{"formula": "TaNi₆Al", "sg": "P4/mmm, No. 123", "xc": "r²SCAN", "unit cell volume (8 atoms) [Å³]": 91.77}
{"formula": "Ga₂Cu", "sg": "Fm3̄m, No. 225", "xc": "PBEsol", "cell volume [Å³]": 191.3, "number of formula units Z": 4}
{"formula": "SbSeCl", "sg": "P3m1, No. 156", "xc": "r2SCAN+D3(BJ)", "unit cell volume [Å³]": 83.88, "number of atoms in the cell": 3, "volume per atom [Å³]": 27.96}
{"formula": "LuAu₂", "sg": "Fd3̄m, No. 227", "xc": "r²SCAN", "cell volume V [Å³]": 484.9, "number of formula units Z": 8}
{"formula": "Y₃Cu₂Al₄", "sg": "C2/m, No. 12", "xc": "r²SCAN", "unit cell volume (18 atoms) [Å³]": 364.1}
{"formula": "GeSi₄C₅", "sg": "I4̄m2, No. 119", "xc": "LDA", "volume of the conventional unit cell [Å³]": 210.8, "number of formula units Z": 2}
{"formula": "Li₂₆AgBi₉", "sg": "P6̄2m, No. 189", "xc": "r2SCAN+rVV10", "conventional cell volume [Å³]": 1495, "number of atoms in the cell": 72, "volume per atom [Å³]": 20.77}
{"formula": "Sn₂Te₃S", "sg": "Cm, No. 8", "xc": "r2SCAN+D3(BJ)", "cell volume V (24 atoms) [Å³]": 720.2, "volume per atom [Å³]": 30.01}
{"formula": "Tl₂Ga₂Te₃Se", "sg": "Fmm2, No. 42", "xc": "SevenNet-l3i5 (machine-learned potential)", "unit cell volume [Å³]": 1006, "number of atoms in the cell": 32}
{"formula": "Ca₂Li₂HfSe₅", "sg": "C2/m, No. 12", "xc": "rev-vdW-DF2", "unit cell volume [Å³]": 455.1, "number of formula units Z": 2}
{"formula": "NiSc₂TiO₆", "sg": "R3, No. 146", "xc": "r2SCAN+U", "volume of the conventional unit cell (hexagonal axes) [Å³]": 326.7, "number of formula units Z": 3}
{"formula": "rhombohedral gallium(III) fluoride", "xc": "LAK", "volume of the conventional unit cell (hexagonal axes, Z = 6) [Å³]": 277.2, "volume per atom [Å³]": 11.55}
{"formula": "InSbS", "sg": "C2/m, No. 12", "xc": "rev-vdW-DF2", "unit cell volume (Z = 4) [Å³]": 350.3}
{"formula": "Al3BAs4", "sg": "P-43m", "xc": "PBEsol+D3", "cell volume (Z = 1) [Å³]": 163.3, "volume per atom [Å³]": 20.41}
{"formula": "Zn4SeTe3", "sg": "P-4m2", "xc": "PBEsol", "volume of the unit cell [Å³]": 212.0, "number of atoms in the cell": 8}
{"formula": "KLi₂As", "sg": "Pmmn, No. 59", "xc": "HSE06", "cell volume [Å³]": 186.3, "number of atoms in the cell": 8}
{"formula": "RuV₂O₆", "sg": "P4₂/mnm, No. 136", "xc": "r²SCAN", "unit cell volume [Å³]": 179.1, "number of formula units Z": 2, "volume per atom [Å³]": 9.950}
{"formula": "Tl₃YS₃", "sg": "P2₁/m, No. 11", "xc": "HSE06", "cell volume (Z = 2) [Å³]": 424.1}
{"formula": "LiPbF₃", "sg": "P4mm, No. 99", "xc": "r²SCAN", "unit cell volume [Å³]": 61.20, "number of atoms in the cell": 5, "volume per atom [Å³]": 12.24}
{"formula": "HgCd₃SeTe₃", "sg": "P3m1, No. 156", "xc": "HSE06", "cell volume [Å³]": 269.8, "number of formula units Z": 1}
{"formula": "BaSi", "sg": "P212121", "xc": "r2SCANh", "unit-cell volume (Z = 8) [Å³]": 501.1, "volume per atom [Å³]": 31.32}
{"formula": "wurtzite MgS", "sg": "P63mc", "xc": "PBEsol", "conventional cell volume [Å³]": 90.19, "number of atoms in the cell": 4, "volume per atom [Å³]": 22.55}
{"formula": "Ru₄CSi₃", "sg": "R3, No. 146", "xc": "rSCAN", "volume of the unit cell (hexagonal axes) [Å³]": 301.5, "number of formula units Z": 3, "volume per atom [Å³]": 12.56}
{"formula": "B2 NdCd", "xc": "HISS", "remark": "doubtful: the run may have ended in a false, metastable or unconverged electronic or spin state", "unit-cell volume (Z = 1) [Å³]": 66.05}
{"formula": "Hg₂Zn₂Se₃S", "sg": "C2, No. 5", "xc": "r2SCAN+D3(BJ)-ATM", "cell volume [Å³]": 394.6, "number of atoms in the cell": 16, "volume per atom [Å³]": 24.67}
{"formula": "Nb₂O₂Br₃Cl", "sg": "P1, No. 1", "xc": "r2SCAN+D4", "volume of the unit cell [Å³]": 180.7, "number of atoms in the cell": 8, "volume per atom [Å³]": 22.59}
{"formula": "ZrTaNb₂N₄", "sg": "R3̄m, No. 166", "xc": "MACE-MPA-0 (machine-learned potential)", "volume of the conventional unit cell (hexagonal axes) [Å³]": 272.0, "number of formula units Z": 3}
{"formula": "K₄Zn₃H₂F₈", "sg": "I4/mmm, No. 139", "xc": "r²SCAN", "conventional cell volume (Z = 2) [Å³]": 483.8}
{"formula": "PH3", "sg": "R3m", "xc": "r2SCAN+D4", "unit cell volume (hexagonal axes, 12 atoms) [Å³]": 191.2}
{"formula": "NbW3Se3STe4", "sg": "Pm", "xc": "optB88-vdW", "unit cell volume (Z = 1) [Å³]": 291.1}
{"formula": "NaEu₃(SO₄)₄", "sg": "Pm, No. 6", "xc": "r²SCAN", "cell volume [Å³]": 295.2, "number of formula units Z": 1}
{"formula": "ScCrInC", "sg": "P-6m2", "xc": "PET-OMat-S (machine-learned potential)", "unit cell volume (8 atoms) [Å³]": 122.8, "volume per atom [Å³]": 15.35}